Simulation summary

Within DFT-PBEsol, Ta3Nb2CN4 [P-6m2] is found to have a formation energy of -1.13 eV/atom.
Within DFT (LDA), HfPSe [Immm] is found to have a formation energy of -1.22 eV/atom.
tetragonal Mg4CuAg3Sb4 [I-42m] was studied in DFT (r2SCAN), where its formation energy equals -0.28 eV/atom.
Within r²SCAN+rVV10, tetragonal Ni3InP5 [P4/mbm] is found to have a formation energy of -0.13 eV/atom.
Within r²SCAN+rVV10, monoclinic AgP3Se6 [C2] is found to have a formation energy of -0.08 eV/atom.
Within DFT (r2SCAN), tetragonal La4Ge2Te [I-42d] is found to have a formation energy of -1.17 eV/atom.
Within AM05, hexagonal MnWP2 [P63/mmc] is found to have a formation energy of -0.57 eV/atom.
PbZnSn2Se4 [Pmmm] was studied in DFT-PBEsol, where its formation energy equals -0.42 eV/atom.
Within DFT (r2SCAN), monoclinic GdSiSe3 [P21/c] is found to have a formation energy of -1.31 eV/atom.
Within DFT (r2SCAN), monoclinic Ti2Nb4Ga3C3 [C2/c] is found to have a formation energy of -0.71 eV/atom.
cubic Nb3Ru [Pm-3n] was studied in DFT (r2SCAN), where its formation energy equals -0.24 eV/atom.
Within DFT (r2SCAN), orthorhombic Sc6Ru5Pt [Immm] is found to have a formation energy of -0.74 eV/atom.
KBiS2 [P-3m1] was studied in rMS-RPBEl, where its formation energy equals -0.69 eV/atom.
monoclinic Li2V(PO4)F2 [P21/m] was studied in r²SCAN+U, where its formation energy equals -2.79 eV/atom.
Within DFT (r2SCAN), pyrochlore bismuth zirconate is found to have a formation energy of -2.55 eV/atom.
tetragonal hafnium oxysulfide (HfOS) [P4/nmm] was studied in DFT (r2SCAN), where its formation energy equals -2.75 eV/atom.
Within DFT (r2SCAN), rhombohedral NiB4 [R-3m] is found to have a formation energy of -0.03 eV/atom.
trigonal Ti3V3C4 [P3m1] was studied in mBEEF (remark: doubtful: it includes the strain energy of another functional's geometry), where its formation energy equals -0.56 eV/atom.
rhombohedral Sb4SeS2 [R-3m] was studied in r²SCAN+SOC (remark: doubtful: it includes the strain energy of another functional's geometry), where its formation energy equals -0.14 eV/atom.
monoclinic RbPb2PuBr8 [P2/m] was studied in r²SCAN+rVV10, where its formation energy equals -1.45 eV/atom.
hexagonal Ta2MnFe3 [P63/mmc] was studied in DFT (r2SCAN), where its formation energy equals -0.08 eV/atom.
Within r²SCAN+U+rVV10, trigonal KMgCrBr6 [P-31c] is found to have a formation energy of -1.43 eV/atom.
cubic Cs2CuIrCl6 [Fm-3m] was studied in hybrid DFT (HSE06), where its formation energy equals -1.21 eV/atom.
tetragonal LiBa4CuO4(CO3)2 [I-42m] was studied in DFT (r2SCAN), where its formation energy equals -2.32 eV/atom.